Computed values

crystal & symmetry & theory & result \\
\hline
GaAlO3 & R-3c & RPBE & unit cell volume (hexagonal axes, 30 atoms) 290.7 Å³; volume per atom 9.689 Å³ \\
La$_{4}$Ir$_{2}$F & #227 & r²SCAN & volume of the conventional unit cell 1620 Å³; number of formula units Z 8 \\
PtTl2 & I4/mcm & r²SCAN & unit cell volume (12 atoms) 270.9 Å³ \\
CoPS$_{3}$ & #12 & r²SCAN & unit cell volume 397.4 Å³; number of atoms in the cell 20 \\
Zr15VO32 & P1 & r²SCAN & volume of the unit cell 563.0 Å³; number of atoms in the cell 48 \\
Na2ICl & P4/mmm & PET-OMAD-S (machine-learned potential) & conventional cell volume 112.4 Å³; number of formula units Z 1 \\
Cu2InAlO4 & C2/m & PBEsol+U & unit cell volume (16 atoms) 190.1 Å³ \\
Nb$_{2}$WSi$_{2}$ & #127 & r²SCAN & unit cell volume (Z = 2) 152.8 Å³ \\
Li$_{10}$Hf$_{2}$MoN$_{8}$ & #12 & r²SCAN & cell volume 825.7 Å³; number of atoms in the cell 84 \\
NaSbS$_{2}$ & #15 & r²SCAN & unit cell volume (Z = 4) 386.0 Å³ \\
Rb2KTlI4 & P2/m & GGA-PBEsol & unit-cell volume 361.5 Å³; number of formula units Z 1 \\
Ag$_{2}$SnTe$_{3}$ & #36 & PET-MAD-S 1.6 (machine-learned potential) & volume of the unit cell (24 atoms) 809.1 Å³ \\
NiAg3 & I4/mmm & EAM (force field) & volume of the conventional unit cell (Z = 2) 126.8 Å³ \\
Y3CBi & Pm-3m & r²SCAN & volume of the unit cell (5 atoms) 118.8 Å³ \\
Rb2PbTeS & P21/m & r2SCAN+rVV10 & volume of the conventional unit cell (10 atoms) 414.4 Å³ \\
Li$_{3}$At$_{2}$Cl & #44 & r2SCAN+rVV10 & conventional cell volume 354.7 Å³; number of formula units Z 2 \\
Co$_{5}$PtNi$_{2}$ & #139 & HSEsol & cell volume V (16 atoms) 186.8 Å³ \\
GaPSSe$_{3}$ & #1 & LDA & unit cell volume 140.2 Å³; number of formula units Z 1 \\
Sn$_6$Fe$_6$Tm & P6/mmm & r²SCAN & unit cell volume 225.8 Å³; number of atoms in the cell 13 \\
TeSe$_{2}$ & #96 & revTPSS & volume of the conventional unit cell 370.3 Å³; number of atoms in the cell 12 \\
BiSb3Te6 & Cm & PBE+D3(BJ) & cell volume 640.4 Å³; number of formula units Z 2 \\
boron subarsenide (B$_{6}$As) & - & r²SCAN & volume of the unit cell (hexagonal axes) 387.2 Å³; number of atoms in the cell 42 \\
NaAlF$_{4}$ & #127 & r²SCAN & volume of the unit cell 146.2 Å³; number of formula units Z 2 \\
CuBiS$_{2}$ & #156 & GGA-PBEsol & unit-cell volume 90.05 Å³; number of atoms in the cell 4 \\
Na$_{3}$IF$_{2}$ & #164 & r²SCAN & volume of the unit cell 110.8 Å³; number of atoms in the cell 6; volume per atom 18.47 Å³ \\
URhP$_{2}$ & #129 & GGA-PBEsol & unit cell volume (8 atoms) 128.2 Å³; volume per atom 16.02 Å³ \\
Ba2Cd2Sb3 & C2/m & r2SCAN+rVV10 & unit-cell volume 945.8 Å³; number of atoms in the cell 28; volume per atom 33.78 Å³ \\
ZrVSiGe & #25 & LDA & volume of the conventional unit cell 62.64 Å³; number of atoms in the cell 4 \\
K$_{3}$LiBe$_{7}$F$_{18}$ & #2 & r²SCAN & conventional cell volume 682.1 Å³; number of formula units Z 2 \\
AgAl$_{7}$ & #65 & HISS & unit cell volume (Z = 2) 262.0 Å³; volume per atom 16.38 Å³ \\
Sc$_{4}$SbTe$_{3}$ & #47 & GGA-PBEsol & cell volume V (Z = 1) 196.2 Å³ \\
Rh$_{5}$Ir$_{4}$Cu & #123 & r²SCAN & unit-cell volume (10 atoms) 137.2 Å³; volume per atom 13.72 Å³ \\